Simulation summary

r²SCAN+rVV10 run on monoclinic VSe3 (#11) finished: vibrational entropy at 50 K = 17.2 J/(mol K), vibrational entropy at 100 K = 49.6 J/(mol K), vibrational entropy at 200 K = 102.4 J/(mol K), vibrational entropy at 298 K = 138.4 J/(mol K), vibrational entropy at 600 K = 205.6 J/(mol K), vibrational entropy at 1000 K = 256.4 J/(mol K)
r²SCAN+rVV10 run on orthorhombic C7H6CuN4 (#63) finished: vibrational entropy at 50 K = 18 J/(mol K), vibrational entropy at 100 K = 50 J/(mol K), vibrational entropy at 200 K = 113 J/(mol K), vibrational entropy at 298 K = 171 J/(mol K), vibrational entropy at 600 K = 329 J/(mol K), vibrational entropy at 1000 K = 495 J/(mol K)
r²SCAN+rVV10 run on hexagonal MnMoSe4 (#187) finished: vibrational entropy at 50 K = 16.8 J/(mol K), vibrational entropy at 100 K = 58.2 J/(mol K), vibrational entropy at 200 K = 133.2 J/(mol K), vibrational entropy at 298 K = 186.6 J/(mol K), vibrational entropy at 600 K = 286.8 J/(mol K), vibrational entropy at 1000 K = 362.4 J/(mol K)
r²SCAN run on (H3O)2KAlF6 (Pa-3) finished: vibrational entropy at 50 K = 22 J/(mol K), vibrational entropy at 100 K = 72 J/(mol K), vibrational entropy at 200 K = 170 J/(mol K), vibrational entropy at 298 K = 250 J/(mol K), vibrational entropy at 600 K = 432 J/(mol K), vibrational entropy at 1000 K = 594 J/(mol K)
r²SCAN+U run on trigonal BaMnTeO6 (#149) finished: vibrational entropy at 50 K = 15.3 J/(mol K), vibrational entropy at 100 K = 47.7 J/(mol K), vibrational entropy at 200 K = 113.4 J/(mol K), vibrational entropy at 298 K = 171.9 J/(mol K), vibrational entropy at 600 K = 303.3 J/(mol K), vibrational entropy at 1000 K = 412.2 J/(mol K)
r²SCAN+U run on trigonal NiPtIrO6 (#163) finished: vibrational entropy at 50 K = 9.9 J/(mol K), vibrational entropy at 100 K = 37.8 J/(mol K), vibrational entropy at 200 K = 101.7 J/(mol K), vibrational entropy at 298 K = 160.2 J/(mol K), vibrational entropy at 600 K = 291.6 J/(mol K), vibrational entropy at 1000 K = 400.5 J/(mol K)
r²SCAN+U run on rhombohedral CoSn(BO3)2 (#148) finished: vibrational entropy at 50 K = 5 J/(mol K), vibrational entropy at 100 K = 26 J/(mol K), vibrational entropy at 200 K = 84 J/(mol K), vibrational entropy at 298 K = 138 J/(mol K), vibrational entropy at 600 K = 267 J/(mol K), vibrational entropy at 1000 K = 381 J/(mol K)
r²SCAN run on Na3Sr2TaO6 (C2/m) finished: vibrational entropy at 50 K = 19 J/(mol K), vibrational entropy at 100 K = 72 J/(mol K), vibrational entropy at 200 K = 186 J/(mol K), vibrational entropy at 298 K = 278 J/(mol K), vibrational entropy at 600 K = 467 J/(mol K), vibrational entropy at 1000 K = 616 J/(mol K)
r²SCAN+U+rVV10 run on trigonal CoBr2 (#164) finished: vibrational entropy at 50 K = 15.9 J/(mol K), vibrational entropy at 100 K = 45.6 J/(mol K), vibrational entropy at 200 K = 89.4 J/(mol K), vibrational entropy at 298 K = 117.9 J/(mol K), vibrational entropy at 600 K = 168.9 J/(mol K), vibrational entropy at 1000 K = 207.0 J/(mol K) [observed: standard entropy = 134 J/(mol K) (298 K)]
r²SCAN run on tetragonal LaScSi (#139) finished: vibrational entropy at 50 K = 10.5 J/(mol K), vibrational entropy at 100 K = 35.1 J/(mol K), vibrational entropy at 200 K = 75.6 J/(mol K), vibrational entropy at 298 K = 102.9 J/(mol K), vibrational entropy at 600 K = 153.6 J/(mol K), vibrational entropy at 1000 K = 191.7 J/(mol K)
r²SCAN run on CoAsS (P213) finished: vibrational entropy at 50 K = 1.8 J/(mol K), vibrational entropy at 100 K = 12.3 J/(mol K), vibrational entropy at 200 K = 41.4 J/(mol K), vibrational entropy at 298 K = 65.4 J/(mol K), vibrational entropy at 600 K = 113.7 J/(mol K), vibrational entropy at 1000 K = 151.2 J/(mol K)
r²SCAN+U run on triclinic MnNbF6 (#2) finished: vibrational entropy at 50 K = 24.0 J/(mol K), vibrational entropy at 100 K = 72.8 J/(mol K), vibrational entropy at 200 K = 158.4 J/(mol K), vibrational entropy at 298 K = 222.4 J/(mol K), vibrational entropy at 600 K = 350.4 J/(mol K), vibrational entropy at 1000 K = 449.6 J/(mol K)
r²SCAN+rVV10 run on tetragonal Ag2InAlTe4 (#82) finished: vibrational entropy at 50 K = 77.6 J/(mol K), vibrational entropy at 100 K = 164.8 J/(mol K), vibrational entropy at 200 K = 282.4 J/(mol K), vibrational entropy at 298 K = 356.8 J/(mol K), vibrational entropy at 600 K = 493.6 J/(mol K), vibrational entropy at 1000 K = 594.4 J/(mol K)
r²SCAN run on hexagonal HfMn6Ge6 (#191) finished: vibrational entropy at 50 K = 23 J/(mol K), vibrational entropy at 100 K = 104 J/(mol K), vibrational entropy at 200 K = 263 J/(mol K), vibrational entropy at 298 K = 377 J/(mol K), vibrational entropy at 600 K = 594 J/(mol K), vibrational entropy at 1000 K = 758 J/(mol K)
r²SCAN+rVV10 run on YIn2AlS6 (C2/c) finished: vibrational entropy at 50 K = 38 J/(mol K), vibrational entropy at 100 K = 103 J/(mol K), vibrational entropy at 200 K = 219 J/(mol K), vibrational entropy at 298 K = 304 J/(mol K), vibrational entropy at 600 K = 468 J/(mol K), vibrational entropy at 1000 K = 593 J/(mol K)
r²SCAN run on Ti4N3 (R-3m) finished: vibrational entropy at 50 K = 2.1 J/(mol K), vibrational entropy at 100 K = 15.4 J/(mol K), vibrational entropy at 200 K = 62.3 J/(mol K), vibrational entropy at 298 K = 108.5 J/(mol K), vibrational entropy at 600 K = 212.1 J/(mol K), vibrational entropy at 1000 K = 296.8 J/(mol K)